First-principles data

* Sc4SnBiTe2 in P2/m: r2SCAN+rVV10 bulk modulus 66 GPa
* Ni2NbSn in Fm-3m: r²SCAN bulk modulus 189 GPa
* Na2InAlTe4 in I-4: r²SCAN bulk modulus 23 GPa
* Mg3NiSc4 in P4/mmm: r²SCAN bulk modulus 59 GPa
* Sr3Se2S in P-3m1: r2SCAN+rVV10 bulk modulus 49 GPa
* CrIrNiRh in Pmm2: r²SCAN bulk modulus 229 GPa
* AsCuSr in P6_3/mmc: r2SCAN+U bulk modulus 63 GPa
* Ga2La3Ni2 in Pbcm: r²SCAN bulk modulus 66 GPa
* SrCa3Ag in Cm: r²SCAN bulk modulus 20 GPa
* As3La4Te in Pmmm: r2SCAN+rVV10 bulk modulus 70 GPa
* NiPt(CN)6 in Fm-3m: r²SCAN bulk modulus 63 GPa
* Pd5Pt3 in R-3m: r²SCAN bulk modulus 214 GPa
* MnO3Ti in C2/m: r2SCAN+U bulk modulus 116 GPa [lab value: MnO3Ti (LiNbO3 structure (MnO3Ti II), R3c): bulk modulus 158 GPa (isothermal)]
* AlMn4V3 in Pmmm: r²SCAN bulk modulus 99 GPa
* AsTh3 in Pbcm: r²SCAN bulk modulus 64 GPa
* Ag3W in Pmmm: GGA-PBEsol bulk modulus 163 GPa
* Sc2MoO6 in P321: r2SCAN+U bulk modulus 168 GPa
* CrIn2O6Zn in P1: r2SCAN+U bulk modulus 150 GPa
* half-Heusler AsIrTi in F-43m: PET-OMAD-S (machine-learned potential) bulk modulus 154 GPa
* Zr2Se3 in C2/m: r2SCAN+rVV10 bulk modulus 74 GPa
* CeN2PaTe in I4mm: r²SCAN bulk modulus 83 GPa
* Al2Zn in P-3m1: r²SCAN bulk modulus 91 GPa
* jarosite-type Fe3H6O14RbSe2: r2SCAN+U bulk modulus 50 GPa
* MgAl2S4 in Pnma: r²SCAN bulk modulus 71 GPa